{"formula": "Na2CdSe2", "sg": "Ibam", "xc": "r²SCAN+rVV10", "net magnetic moment [μB per formula unit]": 0.00}
{"formula": "BiMg7AlTe7", "sg": "R3m", "xc": "r²SCAN+rVV10", "net magnetic moment [μB per formula unit]": 0.00}